crystal  symmetry  method  result
WIn3  Fm-3m  PET-MAD-S 1.6 (machine-learned potential)  highest Γ-point phonon frequency of the simulation cell 128.1 cm-1
NbNa3O4  P1  r²SCAN  enthalpy of formation -2.35 eV/atom
cubic ZrSrO3  Pm-3m  LDA  calculated E_gap 3.29 eV
Pd2BaP2  I4/mmm  GGA-PBEsol  net magnetization 0.00 μ_B/atom